Compound & Space group & Case & Method & Remark & Result & experiment \\
\hline
monoclinic GeIr4Si & P21/c, monoclinic & SL with (m, n) = (2, 2) & r2SCAN & - & mass density 17.28 g/cm^3; mean nearest-neighbour distance 2.448 angstrom; lattice parameter a 8.072 angstrom; lattice parameter b 7.746 angstrom; unit cell dimension c 5.344 angstrom; interaxial angle β in the conventional cell 90.00 deg & - \\
monoclinic GeS3Si & P21/c, monoclinic & - & r²SCAN+rVV10 & - & mass density 2.82 g/cm^3; E_compound − E_competing phases 26 meV atom⁻¹; cohesive energy 4.17 eV atom⁻¹ & - \\
cubic nickel(II) sulfide & Fm-3m, cubic & - & r2SCAN & - & mass density 5.37 g/cm^3; E_compound − E_competing phases 37 meV atom⁻¹; cohesive energy 4.25 eV atom⁻¹ & NiS (millerite, R3m): density 5.374 g/cm³ (at STP), cohesive energy 4.12 eV per atom \\
PrScGe & I4/mmm & - & r2SCAN & - & mass density 5.66 g/cm^3; E_compound − E_competing phases -45 meV atom⁻¹; DOS at the Fermi level 0.49 per eV per atom & - \\
amorphous Si28Sr26Al23Zr23 oxynitride with 44% N & - & - & r²SCAN+rVV10 & a learned potential made the glass & ρ 4.01 g/cm^3 & - \\
amorphous Ta64Y31Ti5 oxide & - & - & r²SCAN+rVV10 & a learned potential made the glass & ρ 6.885 g/cm^3; tensile modulus 91.296 GPa; average number of nearest neighbors per cation 5.963; mean nearest-neighbour bond distance 2.084 angstrom; formation energy per atom (E_form) -3.295 eV atom⁻¹ & - \\
triclinic FeH14Si15 & P1, triclinic & - & r2SCAN & - & mass density 1.85 g/cm^3; E_compound − E_competing phases 89 meV atom⁻¹; cohesive energy 3.52 eV atom⁻¹ & - \\
a-Hf-Ti-O (cation ratio Hf:Ti = 54:46) & - & - & r²SCAN+rVV10 & a learned potential made the glass & ρ 7.07 g/cm^3 & - \\
orthorhombic PrZn2 & Imma, orthorhombic & - & r2SCAN & - & mass density 6.99 g/cm^3; E_compound − E_competing phases -43 meV atom⁻¹; DOS at the Fermi level 0.82 per eV per atom & - \\
monoclinic O8Rh2TiZn3 & C2/m, monoclinic & - & r2SCAN & - & mass density 6.32 g/cm^3; E_compound − E_competing phases 10 meV atom⁻¹; cohesive energy 4.80 eV atom⁻¹ & - \\
rhombohedral Ba2Pt & R-3m, rhombohedral & - & r²SCAN+rVV10 & - & mass density 5.85 g/cm^3; E_compound − E_competing phases -19 meV atom⁻¹; cohesive energy 4.19 eV atom⁻¹; DOS at the Fermi level 0.44 per eV per atom & - \\
a-Se-Sb-Te-Ge (24 at.% Sb, 17.8 at.% Te and 5 at.% Ge, balance Se) & - & - & a learned potential & - & ρ 5.098 g/cm^3; atomic density (N) 31.471 atoms/nm³ & - \\
a-SiBCaON (33.5 at.% Si, 6 at.% B, 3.4 at.% Ca, 12.6 at.% O and 44.5 at.% N) & - & - & r²SCAN+rVV10 & a learned potential made the glass & ρ 2.861 g/cm^3; tensile modulus 189.317 GPa; average number of nearest neighbors per cation 4.071; mean nearest-neighbour bond distance 1.799 angstrom; formation energy per atom (E_form) -1.447 eV atom⁻¹ & - \\
WMo2Te4Se2 & P-6m2 & - & r²SCAN+rVV10 & - & mass density 7.81 g/cm^3 & - \\
orthorhombic NbSi & Cmcm, orthorhombic & - & r2SCAN & - & mass density 6.55 g/cm^3; E_compound − E_competing phases 41 meV atom⁻¹; cohesive energy 6.16 eV atom⁻¹; DOS at the Fermi level 0.51 per eV per atom & - \\
trigonal Ir4Si3 & P-3m1, trigonal & - & r2SCAN & - & mass density 14.25 g/cm^3; E_compound − E_competing phases 120 meV atom⁻¹; cohesive energy 6.65 eV atom⁻¹; DOS at the Fermi level 0.17 per eV per atom & - \\
rhombohedral Cd3S3Se2Sn2 & R3m, rhombohedral & - & HSE06 & - & mass density 4.589 g/cm^3; mean nearest-neighbour distance 2.650 angstrom; lattice parameter a 4.250 angstrom; unit cell dimension c 57.52 angstrom; average distance from the Sn site to its 4 nearest neighbors 2.837 angstrom & - \\
triclinic Mg5S2Se2Te2Zn & P1, triclinic & - & r2SCAN & - & mass density 3.462 g/cm^3; mean nearest-neighbour distance 2.500 angstrom; lattice parameter a 7.268 angstrom; lattice parameter b 7.269 angstrom; unit cell dimension c 7.335 angstrom; average distance from Zn to its 4 nearest neighbors 2.488 angstrom & - \\
orthorhombic GaPtSr & Pnma, orthorhombic & - & r2SCAN & - & mass density 8.92 g/cm^3; E_compound − E_competing phases 50 meV atom⁻¹; cohesive energy 4.31 eV atom⁻¹; DOS at the Fermi level 0.77 per eV per atom & - \\
orthorhombic trivanadium pentoxide & Cmcm, orthorhombic & - & r²SCAN+U & - & mass density 4.32 g/cm^3; E_compound − E_competing phases 14 meV atom⁻¹; DOS at the Fermi level 0.27 per eV per atom & V3O5 (low-temperature phase, P2/c): density 4.72 g/cm³ (298 K, calculated from X-ray cell) \\
rhombohedral CrF6W & R32, rhombohedral & - & r²SCAN+U & - & mass density 5.63 g/cm^3; E_compound − E_competing phases 6 meV atom⁻¹ & - \\
hexagonal BiSc2Se & P63/mmc, hexagonal & - & r2SCAN & - & mass density 6.54 g/cm^3; E_compound − E_competing phases 86 meV atom⁻¹; cohesive energy 4.47 eV atom⁻¹; DOS at the Fermi level 0.57 per eV per atom & - \\
orthorhombic I2SeTl4 & Cmce, orthorhombic & - & r²SCAN+rVV10 & - & mass density 7.15 g/cm^3; E_compound − E_competing phases 133 meV atom⁻¹; cohesive energy 2.62 eV atom⁻¹ & - \\
a-Te-Ge-Se (32 at.% Ge and 32 at.% Se, balance Te) & - & - & r²SCAN+rVV10 & a learned potential made the glass & ρ 4.915 g/cm^3; tensile modulus 20.0 GPa; average number of nearest neighbors per atom 2.65; mean nearest-neighbour bond distance 2.533 angstrom; formation energy per atom (E_form) -0.0696 eV atom⁻¹ & - \\